Crystal, Symmetry, Case, Theory, a*, CIELAB b*, Chroma in the L*a*b* color space, α_sol (flat surface) [%], Luminous transmittance in daylight (10 nm film) [%], Photon-energy span of the hyperbolic band [eV]
Rb3Cu5Se5, C222_1, "wavelength: 2480, thickness: 10", GGA-PBEsol, 0.00, -18, 18, 66, 95, 1.15